Computed values

r2SCAN+SOC predicts that hole transport in indium(II) selenide (InSe) (#139) (remark: The undoped crystal's own electrons and holes change the coefficient by 10 μV/K or more up to 10²⁰ per cm³ at 300 K, up to 10²⁰ at 600 K and up to 10²⁰ at 900 K, and the second set's often at heavier doping and lower temperature too. Those values, of which some even have their sign reversed, hang on the overlap, and on giving electrons and holes the same relaxation time. r2SCAN can close a real gap. HSE06 gives these bands a gap of 0.13 eV) has a Seebeck coefficient at 300 K (doping 1e+18 per cm³) of -10 μV/K, a Seebeck coefficient at 300 K (doping 1e+19 per cm³) of -1 μV/K, a Seebeck coefficient at 300 K (doping 1e+20 per cm³) of 61 μV/K and a Seebeck coefficient at 300 K (doping 1e+21 per cm³) of 37 μV/K.